We ran r2SCAN+U on monoclinic CoO6Sr2W (for T = 600 K) and found that its κ_lat (a axis) is 2.0 W/(m K), its κL,b is 1.9 W/(m K) and its lattice part of the thermal conductivity along c is 2.0 W/(m K).
When Zn2FeIrO6 (space group P21/c) is calculated with r2SCAN+U, the C44 is 70.1 GPa, the C55 is 74.2 GPa, the C66 is 80.0 GPa, the C15 is 9.5 GPa, the C25 is 6.6 GPa and the C35 is -9.9 GPa.
We ran PBEsol on ordered Ba0.5Sr0.5ZnSi (space group P4mm, #99) and found that its atomic volume is 23.5 Å³/atom.
We ran r2SCAN on As2MgO6 (space group P-31m, #162) and found that its average frequency weighted by the Mg partial VDOS is 271 cm-1, its average frequency weighted by the As partial VDOS is 327 cm-1 and its average frequency weighted by the O partial VDOS is 532 cm-1.